When trigonal Al3Ti4N7 (space group P3m1, #156) is calculated with r²SCAN, the volume of the unit cell is 139.4 Å³ and the number of atoms in the cell is 14.

We ran mBEEF on tetragonal Pt2CuGa (space group P4/mmm, #123) and found that its volume of the unit cell (4 atoms) is 54.17 Å³.

We ran r2SCAN+U on rhombohedral NiCo3O6 (space group R3, #146) and found that its volume of the unit cell (hexagonal axes) is 260.4 Å³ and its number of atoms in the cell is 30.

When cubic Zn2Sn (space group Fm-3m, #225) is calculated with r²SCAN, the volume of the unit cell is 256.6 Å³ and the number of formula units Z is 4.

We ran r²SCAN on Rh3CuAl2 (space group P3m1) and found that its volume of the unit cell is 81.29 Å³ and its number of atoms in the cell is 6.

When tetragonal TaNbGeSi3 (space group P4mm, #99) is calculated with r²SCAN, the volume of the unit cell is 89.82 Å³ and the number of formula units Z is 1.

When cubic LiRhIn2 (space group Fm-3m, #225) is calculated with LDA, the volume of the unit cell is 260.2 Å³ and the number of atoms in the cell is 16.

When cubic RbMgCl3 (rubidium magnesium chloride) (space group Pm-3m, #221) is calculated with r2SCAN+rVV10, the volume of the unit cell is 122.7 Å³ and the number of formula units Z is 1.

We ran r2SCAN+rVV10 on double perovskite Sr2CoNbO6 (space group Fm-3m, #225) and found that its volume of the unit cell (40 atoms) is 463.6 Å³.

We ran rev-vdW-DF2 on trigonal As2Se3 (arsenic selenide) (space group P-3m1, #164) and found that its volume of the unit cell (Z = 1) is 120.7 Å³ and its volume per atom is 24.13 Å³.

When tetragonal HfWO4 (space group P4/nmm, #129) is calculated with r²SCAN, the volume of the unit cell is 123.3 Å³, the number of formula units Z is 2 and the volume per atom is 10.27 Å³.

When MgZnCd2O4 (space group Pmmm) is calculated with SevenNet-0 (machine-learned potential), the volume of the unit cell is 96.43 Å³, the number of formula units Z is 1 and the volume per atom is 12.05 Å³.

When trigonal SrZn2As2 (space group P-3m1, #164) is calculated with r²SCAN, the volume of the unit cell (5 atoms) is 111.9 Å³.

We ran HSE on rutile-type tantalum dioxide and found that its volume of the unit cell (6 atoms) is 69.96 Å³.

We ran HSE on monoclinic In3CrNi2O6 (space group C2/m, #12) and found that its volume of the unit cell is 294.1 Å³ and its number of atoms in the cell is 24.

When orthorhombic TaRu (space group Imma, #74) is calculated with PET-OMat-S (machine-learned potential), the volume of the unit cell (8 atoms) is 129.3 Å³.